Simulation summary

Within r²SCAN, HfFeP (space group No. 62) is found to have a shear elastic modulus of 109 GPa, an elastic modulus (E) of 269 GPa, a Poisson ratio of 0.24, a density of 10.5 g/cm³, a bulk modulus of elasticity of 169 GPa and an A^U of 0.36.
CaRe2O8 (space group P-3m1) was studied in HSE06, where its calculated electronic band gap equals 5.47 eV.
Within r²SCAN, RbScSe2 (space group No. 166) is found to have a calculated electronic band gap of 1.78 eV.
Within r²SCAN, YScOSe2 (space group No. 129) (calculated at 600 K) is found to have a lattice thermal conductivity (k_L) of 3.1 W/m·K, a κ_L (isotopically pure) of 3.1 W/m·K, a lattice thermal conductivity at a grain size of 100 nm of 2.7 W/m·K, a thermal diffusivity of the lattice of 1.6 mm²/s, a C_V of 1.94 MJ/(m³ K) and an anharmonic phonon linewidth as a percentage of phonon frequency (weighted by heat capacity) of 3.8.